trigonal HgAs2 in P-3m1 | r2SCAN+rVV10 | EFG Vzz (As): -8.05 ×10²¹ V/m² | asymmetry parameter of the electric field gradient at As: 0.00 | size of the As NMR quadrupolar coupling CQ: 60.5 MHz | highest As NQR frequency: 30.2 MHz